Simulation summary

We ran r2SCAN+rVV10 on Pb2FeWO6 [R-3] and found that its maximum magnetic moment on an individual atom is 3.62 μ_B, its magnetic polarization J is 0.37 T, its unsigned degree of spin polarisation at EF is 100 % and its lowest energy among non-FM spin configurations, referenced to FM is 19 meV per magnetic atom.

We ran r²SCAN on Cu(OH)F [Pna2_1] and found that its maximum magnetic moment on an individual atom is 0.66 μ_B, its magnetic polarization J is 0.00 T and its lowest energy among non-FM spin configurations, referenced to FM is -18 meV per magnetic atom.

We ran r²SCAN on LiBa2PtO6 (lithium barium platinum oxide) [Fm-3m] and found that its maximum magnetic moment on an individual atom is 0.79 μ_B, its magnetic polarization J is 0.00 T and its lowest energy among non-FM spin configurations, referenced to FM is -37 meV per magnetic atom.

When Li2CoF4 [Cmmm] is calculated with r2SCAN+rVV10, the maximum magnetic moment on an individual atom is 2.58 μ_B, the magnetic polarization J is 0.00 T and the lowest energy among non-FM spin configurations, referenced to FM is -1 meV per magnetic atom.

We ran r2SCAN+U on CoPO4·H2O [P-1] and found that its maximum magnetic moment on an individual atom is 2.98 μ_B, its magnetic polarization J is 0.00 T and its lowest energy among non-FM spin configurations, referenced to FM is -21 meV per magnetic atom.

We ran r2SCAN+U on MnCrGeO6 [C2/m] and found that its maximum magnetic moment on an individual atom is 2.58 μ_B, its magnetic polarization J is 0.00 T and its lowest energy among non-FM spin configurations, referenced to FM is -7.4 meV per magnetic atom.

When ScZrCl6 (scandium zirconium chloride) [Pmma] is calculated with r2SCAN+rVV10 (remark: the magnetic order is undecided), the maximum magnetic moment on an individual atom is 0.07 μ_B, the magnetic polarization J is 0.01 T, the unsigned degree of spin polarisation at EF is 48 % and the lowest energy among non-FM spin configurations, referenced to FM is 4 meV per magnetic atom.

We ran r2SCAN+rVV10 on K2CuP2O7 [P-42_1m] and found that its maximum magnetic moment on an individual atom is 0.69 μ_B, its magnetic polarization J is 0.00 T and its lowest energy among non-FM spin configurations, referenced to FM is -12 meV per magnetic atom.

When Fe3Co5B2 [P4/mbm] is calculated with r²SCAN, the maximum magnetic moment on an individual atom is 3.19 μ_B, the magnetic polarization J is 1.77 T, the unsigned degree of spin polarisation at EF is 34 % and the lowest energy among non-FM spin configurations, referenced to FM is 148 meV per magnetic atom.

We ran r2SCANh on VOF [Pna2_1] and found that its maximum magnetic moment on an individual atom is 1.51 μ_B, its magnetic polarization J is 0.73 T and its lowest energy among non-FM spin configurations, referenced to FM is 11 meV per magnetic atom.

We ran GGA-PBE on MgMnSiO4 [Pc] and found that its maximum magnetic moment on an individual atom is 3.94 μ_B, its magnetic polarization J is 0.00 T and its lowest energy among non-FM spin configurations, referenced to FM is -10 meV per magnetic atom.

When Cr4Se3S3 [R3] is calculated with r²SCAN, the maximum magnetic moment on an individual atom is 2.84 μ_B, the magnetic polarization J is 0.00 T and the lowest energy among non-FM spin configurations, referenced to FM is -6 meV per magnetic atom.